First-principles data

We ran r2SCAN+rVV10 on β-HfNBr (space group R-3m) (evaluated at temperature T = 600 K) and found that its median speed (heat carriers along the worst direction) is 1.4 km/s and its median lifetime (heat carriers along the worst direction) is 48 ps. When NiPS3 (space group C2/m) (evaluated at temperature T = 300 K) is calculated with r2SCAN+rVV10, the median speed (heat carriers along the worst direction) is 1.9 km/s and the median lifetime (heat carriers along the worst direction) is 49 ps.